DFT results

Q: What does PET-OMat-S (machine-learned potential) give for Pd2Cu3In3 in P-62m (remark: doubtful: it relaxed to a cell whose proportions differ from the given one's by over 8%)?
A: The unit cell volume (Z = 1) is 138.6 Å³.

Task: estimate the r2SCAN+U result for Zn3W3O8 in Cm, no. 8.
Answer: cell volume 315.0 Å³, number of formula units Z 2 and volume per atom 11.25 Å³

Task: estimate the PET-OMat-S (machine-learned potential) result for alpha-Sn in Fd-3m, no. 227.
Answer: unit cell volume (8 atoms) 294.6 Å³ and volume per atom 36.83 Å³

Task: estimate the r2SCAN+rVV10 result for K2Sc9Te10 in P-3m1.
Answer: unit cell volume 593.9 Å³, number of atoms in the cell 21 and volume per atom 28.28 Å³

Q: What does PBEsol give for Hf2NbVN4 in C2/m, no. 12?
A: The cell volume is 168.2 Å³ and the number of atoms in the cell is 16.

Q: What does PBEsol give for half-Heusler DyNiSb?
A: The unit-cell volume is 246.7 Å³, the number of atoms in the cell is 12 and the volume per atom is 20.56 Å³.

Task: estimate the SevenNet-l3i5 (machine-learned potential) result for SnSiO4 in C222_1, no. 20.
Answer: cell volume V 420.1 Å³ and number of formula units Z 4

Q: What does PBEsol+D3(BJ) give for LiNbO3-type ZnSnO3 in R3c, no. 161?
A: The volume of the unit cell (hexagonal axes) is 334.3 Å³ and the number of atoms in the cell is 30.

Task: estimate the r2SCAN+rVV10 result for CsVCl3 in P6_3/mmc, no. 194.
Answer: unit cell volume (10 atoms) 264.6 Å³

Q: What does revTPSS give for rutile HfO2?
A: The volume of the unit cell (Z = 2) is 75.24 Å³.

Q: What does r2SCAN give for MgNiAs in Pnma, no. 62?
A: The unit cell volume is 179.4 Å³ and the number of formula units Z is 4.

Q: What does r2SCAN+SOC give for HfAgGa in Amm2, no. 38?
A: The cell volume is 106.8 Å³, the number of formula units Z is 2 and the volume per atom is 17.79 Å³.

Task: estimate the r2SCAN result for Tl2HfS3 in P2_1/m, no. 11.
Answer: unit-cell volume 311.4 Å³ and number of formula units Z 2

Q: What does LDA give for Fe3Al in Fm-3m (remark: doubtful)?
A: The volume of the conventional unit cell is 169.6 Å³, the number of atoms in the cell is 16 and the volume per atom is 10.60 Å³.

Q: What does r2SCAN give for CaIr2As2 in P3_221, no. 154?
A: The volume of the conventional unit cell is 298.5 Å³, the number of formula units Z is 3 and the volume per atom is 19.90 Å³.

Q: What does MACE-MPA-0 (machine-learned potential) give for Au2NiSn in P4/mmm, no. 123?
A: The unit cell volume (4 atoms) is 69.47 Å³.